{"formula": "GdSBr", "sg": "No. 14", "xc": "r2SCAN+D3", "total spin moment per formula unit [μB]": 0.00}